Computed values

Task: estimate the r²SCAN+rVV10 result for RbCrO2 (space group P63/mmc).
Answer: total magnetic moment 0.00 μB per formula unit

Q: What does r²SCAN+rVV10 give for CrSn24Ge7Te32 (space group R3m)?
A: The total magnetic moment is 4.09 μB per formula unit.

Q: What does HSE give for CdMnSe2 (space group Pmm2) (remark: not the ground state)?
A: The total magnetic moment is 5.0 μB per formula unit.

Task: estimate the r²SCAN result for GaCr4Se8 (space group F-43m).
Answer: total magnetic moment 11.00 μB per formula unit

Task: estimate the r²SCAN result for ThZr2Ge2N (space group Pmmn).
Answer: total magnetic moment 0.00 μB per formula unit

Task: estimate the r²SCAN result for InGaTe (space group P3m1).
Answer: total magnetic moment 0.00 μB per formula unit

Q: What does r²SCAN+rVV10 give for WSe2 (space group P-6m2)?
A: The total magnetic moment is 0.00 μB per formula unit.

Q: What does HSE give for copper(I) sulfide (Cu2S) (space group Cmcm)?
A: The total magnetic moment is 0.00 μB per formula unit.

Task: estimate the r²SCAN result for La11Y12SbO24(O2)12 (space group Cm).
Answer: total magnetic moment 0.00 μB per formula unit

Q: What does r²SCAN give for CuZnTiO4 (space group Imma)?
A: The total magnetic moment is 0.00 μB per formula unit.

Task: estimate the r²SCAN result for Gd2MoO5 (space group I4/m).
Answer: total magnetic moment 0.00 μB per formula unit

Task: estimate the r²SCANh result for Bi12TiO20 (space group I23).
Answer: total magnetic moment 0.00 μB per formula unit